First-principles data

Calculations on CdCl2-type CdBr2 with r2SCAN+rVV10 yield a wavenumber shift per unit pressure of the highest-lying mode of 2.6 cm-1/GPa, a Grüneisen parameter γi of the highest-wavenumber mode of 0.30, a smallest Gruneisen parameter of phonon modes at 50 cm-1 and above of 0.3 and a K of 20 GPa. With DFT-r2SCAN, we obtain for Al4 Pt2 V1 (R-3m) a magnetization of 0.27 T and a degree of spin polarisation at the Fermi energy of 33 %. With DFT-r2SCAN, we obtain for In1 Mn4 Ti5 (P4/mmm) an EFG tensor eigenvalue Vzz for In of -1.94 ×10²¹ V/m², a η of the EFG at In of 0.00, an In quadrupolar coupling constant CQ (absolute value) of 36.2 MHz and a highest ν_NQR(In) of 6.04 MHz. With DFT-r2SCAN, we obtain for YPdAg (Cmcm) an optical reflectivity R at 450 nm of 34 %, an optical reflectivity R at 550 nm of 51 %, an optical reflectivity R at 633 nm of 61 % and an optical reflectivity R at 650 nm of 62 %.